[SevenNet-l3i5 (machine-learned potential)] Cs3O4F [I4/mmm], on the lattice of Rb3O4F: softest optical mode frequency at q = 0 (negative if unstable) = 17.45 cm^-1
[PBEsol] YCo3B2 [P6/mmm], at 10 GPa: softest optical mode frequency at q = 0 (negative if unstable) = 173.6 cm^-1
[PET-MAD-S 1.6 (machine-learned potential)] ordered Zn2NBr0.5I0.5 [R-3m]: softest optical mode frequency at q = 0 (negative if unstable) = -42.42 cm^-1
[r2SCAN] K3Zn2F7 [I4/mmm]: softest optical mode frequency at q = 0 (negative if unstable) = 64.83 cm^-1, ε_∞ (isotropic average) = 2.165, orientationally averaged refractive index in the long-wavelength limit = 1.471, optical anisotropy Δn (n_e − n_o) = -0.007
[MACE-MPA-0 (machine-learned potential)] MnPtP [P4/nmm]: softest optical mode frequency at q = 0 (negative if unstable) = -65.03 cm^-1
[MACE-MPA-0 (machine-learned potential)] Ca2MgO3 [P-3m1]: softest optical mode frequency at q = 0 (negative if unstable) = 156.3 cm^-1
[PET-OMat-S (machine-learned potential)] Al2GaP3 [R3]: softest optical mode frequency at q = 0 (negative if unstable) = 90.98 cm^-1
[EAM (force field)] Mo2Al [Fmmm] (remark: doubtful: it relaxed to a cell whose proportions differ from the given one's by over 8%): softest optical mode frequency at q = 0 (negative if unstable) = 87.05 cm^-1
[BEEF-vdW] Hf3ZrO [Pm-3m]: softest optical mode frequency at q = 0 (negative if unstable) = 111.2 cm^-1
[HSE06] aluminium monoxycarbide [R-3m]: softest optical mode frequency at q = 0 (negative if unstable) = 154.2 cm^-1
[LDA] ScCoC2 [Amm2]: softest optical mode frequency at q = 0 (negative if unstable) = 231.4 cm^-1
[HSE06] Cr2Ni [Fd-3m]: softest optical mode frequency at q = 0 (negative if unstable) = 116.3 cm^-1
[PBEsol] Mg3Pd4Cd2 [P-3m1]: softest optical mode frequency at q = 0 (negative if unstable) = 52.07 cm^-1
[PET-OMat-S (machine-learned potential)] In3AlSb3As [Cm]: softest optical mode frequency at q = 0 (negative if unstable) = 45.51 cm^-1
[LDA] chalcopyrite CuAlS2 [I-42d]: softest optical mode frequency at q = 0 (negative if unstable) = 84.11 cm^-1
[r2SCAN] ScBiS2 [C2/c], -2.4% uniaxial strain along [010]: softest optical mode frequency at q = 0 (negative if unstable) = 23.54 cm^-1